DFT results

1. Ag2InGa in P4/mmm: PBE+SOC theoretical band gap 0.00 eV
2. wurtzite CdS: HSE06 theoretical band gap 1.97 eV; vs experiment: band gap = 2.4 eV (greenockite)